With r2SCAN, we obtain for orthorhombic Mg₂PdSr (space group Cmcm) a phonon-limited resistivity at 300 K along the best direction in r2SCAN, with any correction for spin-orbit coupling of 11.74 μΩ cm.
Calculations on orthorhombic Ca₂GePd₂ (space group Fdd2) with r2SCAN yield a phonon-limited resistivity at 300 K along the best direction in r2SCAN, with any correction for spin-orbit coupling of 49.68 μΩ cm.
With r2SCAN, we obtain for orthorhombic B₃Nb₂ (space group Cmcm) a phonon-limited resistivity at 300 K along the best direction in r2SCAN, with any correction for spin-orbit coupling of 9.11 μΩ cm.
Calculations on orthorhombic B₅Sc₂Ti (space group Cmcm) (spin-orbit: if heavy) with r2SCAN yield a phonon-limited resistivity at 300 K along the best direction in r2SCAN, with any correction for spin-orbit coupling of 9.77 μΩ cm, a ratio of the highest to the lowest resistivity by direction in r2SCAN, with any correction for spin-orbit coupling of 2.63, a phonon-limited resistivity at 77 K by Ziman's formula of 0.53 μΩ cm, a rise of the phonon-limited resistivity with temperature at 300 K in r2SCAN, with any correction for spin-orbit coupling of 0.522 % per K, a Drude lifetime of the electrons at 300 K in r2SCAN, with any correction for spin-orbit coupling of 18.3 fs and a plasma energy in r2SCAN, with any correction for spin-orbit coupling of 4.35 eV.
With r2SCAN, we obtain for trigonal CV₂ (space group P-3m1) a phonon-limited resistivity at 300 K along the best direction in r2SCAN, with any correction for spin-orbit coupling of 21.23 μΩ cm.
Calculations on rhombohedral B₄CScTi₂ (space group R-3m) (spin-orbit: if heavy) with r2SCAN yield a phonon-limited resistivity at 300 K along the best direction in r2SCAN, with any correction for spin-orbit coupling of 9.05 μΩ cm, a ratio of the highest to the lowest resistivity by direction in r2SCAN, with any correction for spin-orbit coupling of 1.28, a phonon-limited resistivity at 77 K by Ziman's formula in r2SCAN, with any correction for spin-orbit coupling of 0.23 μΩ cm, a rise of the phonon-limited resistivity with temperature at 300 K in r2SCAN, with any correction for spin-orbit coupling of 0.562 % per K, a Drude lifetime of the electrons at 300 K in r2SCAN, with any correction for spin-orbit coupling of 27.2 fs and a plasma energy in r2SCAN, with any correction for spin-orbit coupling of 4.29 eV.
With r2SCAN, we obtain for CsCl-type AlNi a phonon-limited resistivity at 300 K along the best direction in r2SCAN, with any correction for spin-orbit coupling of 5.48 μΩ cm.